Computed values

Q: What does DFT (r2SCAN) give for AuBiO$_2$ (C2/m, no. 12)?
A: The lowest Γ-point phonon frequency excluding acoustic modes (imaginary reported as negative) is 51.79 1/cm.

Task: estimate the DFT (r2SCAN) result for titanium dissolved at low concentration in DyFeC$_2$ (Amm2, no. 38) (remark: it replaces Fe; with a chemical potential of 0.0 eV for the replaced atom).
Answer: enthalpy of dissolution of the solute from its elemental form 0.01 eV

Task: estimate the DFT (r2SCAN) result for CaLaPdSi$_2$ (C2/m, no. 12).
Answer: Bader volume averaged over Ca sites 14.7 Å^3, Bader volume averaged over La sites 22.6 Å^3, Bader volume averaged over Pd sites 24.5 Å^3 and Bader volume averaged over Si sites 26.5 Å^3

Q: What does r2SCAN+rVV10 give for LaY3Se4 (P63/mmc)?
A: The electric field gradient (EFG) V$_{zz}$ at lanthanum nuclei is -0.72 ×10²¹ V/m², the asymmetry parameter η of the La EFG tensor is 0.00, the modulus of the lanthanum nuclear quadrupole coupling e²Qq/h is 3.57 MHz and the highest nuclear quadrupole resonance frequency of lanthanum is 0.764 MHz.

Q: What does DFT (r2SCAN) give for Ti2PbC (P63/mmc)?
A: The ρλ product along the least favorable axis is 40.3 ×10⁻¹⁶ Ω m².

Q: What does r2SCAN+rVV10 with HSE06 band edges give for Cmc21 SrBi2Ta2O9(110) on P-3m1 Ba3MgNb2O9(10-12)?
A: The E$_v$(SrBi$_2$Ta$_2$O$_9$) - E$_v$(Ba$_3$MgNb$_2$O$_9$) is -0.18 eV and the E$_c$(SrBi$_2$Ta$_2$O$_9$) - E$_c$(Ba$_3$MgNb$_2$O$_9$) is -0.71 eV.

Task: estimate the r2SCAN shifted to the HSE06 gap result for Ca$_4$GeN$_4$ (P2$_1$/c, no. 14).
Answer: refractive index at 589 nm nearly normal to the bc plane 2.38, RI at 589 nm (along b) 2.44 and 589 nm refractive index for polarization 4° off the c-axis 2.49

Q: What does r2SCAN+rVV10 shifted to the HSE06 gap give for Cs2Hg3Br8 (C2/m)?
A: The index of refraction at 25° to the a-axis for a wavelength of 589 nm is 1.81, the RI at 589 nm (along b) is 1.89 and the 589 nm refractive index for polarization 44° off the c-axis is 2.03.

Q: What does r2SCAN+rVV10 give for MgSb (Pbca, no. 61) (absolute temperature 300 K)?
A: The κ$_{lat}$ is 2.9 W/mK, the lattice thermal conductivity without isotope scattering is 2.9 W/mK, the polycrystalline lattice thermal conductivity (100 nm grain size) is 1.7 W/mK, the lattice thermal diffusivity is 2.1 mm²/s, the constant-volume heat capacity is 1.39 MJ/(m³ K) and the heat-capacity-weighted anharmonic linewidth (% of frequency) is 1.8.

Task: estimate the TM result for Cs$_3$TlF$_4$ (R3m, no. 160) (+2% equibiaxial strain in (0001), other strain components zero).
Answer: theoretical minimum direct band gap 4.521 eV

Task: estimate the DFT (r2SCAN) result for Pd$_2$AuSe$_3$ (P$\bar{3}$m1, no. 164).
Answer: nearest-neighbour bond length d(Pd–Se) 2.45 Å and nearest-neighbour bond length d(Pd–Au) 2.80 Å

Task: estimate the DFT (r2SCAN) result for Sr$_3$In$_2$SnGe (Imm2, no. 44).
Answer: ρ$_{calc}$ 4.996 g/cm3, ⟨d$_{NN}$⟩ 3.058 Å, a 4.501 Å, length of lattice vector b 4.957 Å, c 20.37 Å and average nearest-neighbor distance at the 3-coordinate In site 2.776 Å

Q: What does DFT (r2SCAN) give for ZrTi$_2$O$_6$ (Cm, no. 8) (absolute temperature 300 K)?
A: The lattice thermal conductivity along the a axis within a single 100 nm grain is 2.0 W/mK, the b-axis lattice thermal conductivity of a single 100 nm grain is 2.8 W/mK and the c-axis lattice thermal conductivity of a single 100 nm grain is 1.7 W/mK.

Task: estimate the r2SCAN with hybrid band edges result for amorphous titanium dioxide on top of gallium nitride (remark: a learned potential made the glass).
Answer: E$_v$(GaN) - E$_v$(TiO$_2$) 0.924 eV
In experiments on the interface of GaN with TiO2, the valence band offset is 0.09 eV (GaN's edge is the higher, oxidised Ti film, XPS).

Task: estimate the DFT (r2SCAN) result for CdCr$_2$VO$_6$ (R3, no. 146) (ordering with R3 symmetry, 12% of pairs unlike).
Answer: total magnetic moment per atom 0.7 μB/atom

Task: estimate the DFT (r2SCAN) result for Yb$_2$Pb (P6$_3$/mmc, no. 194).
Answer: C11 80.5 GPa, C12 41.0 GPa, C13 15.5 GPa, C33 71.4 GPa and C44 29.9 GPa